We ran r²SCAN+rVV10 on FrRb$_2$I$_3$ (P-3m1) and found that its distance to the convex hull is 21 meV per atom, its mass per unit volume is 4.11 g/cm³ and its DFT+SOC formation energy is -1.687 eV atom⁻¹.

We ran DFT-r2SCAN on La$_2$ScGaO$_6$ (P2$_1$/c) and found that its distance to the convex hull is 9 meV per atom, its cohesive energy per atom is 6.57 eV atom⁻¹ and its mass per unit volume is 6.46 g/cm³.

When Nb2P4O15 (P-1) is calculated with DFT-r2SCAN, the distance to the convex hull is 16 meV per atom, the cohesive energy per atom is 5.78 eV atom⁻¹ and the mass per unit volume is 3.04 g/cm³.

When CdTe (F-43m) is measured, the density is 5.85 g/cm³ (polycrystal, hot-pressed) and the formation enthalpy is -92.5 kJ/mol, or -0.479 eV/atom (single crystal, 298 K). When CdTe (zincblende, F-43m) is measured, the cohesive energy is 2.08 eV per atom. When cadmium telluride (Pmmn) is calculated with r²SCAN+rVV10, the distance to the convex hull is 87 meV per atom, the cohesive energy per atom is 2.35 eV atom⁻¹, the mass per unit volume is 5.81 g/cm³ and the DFT+SOC formation energy is -0.422 eV atom⁻¹.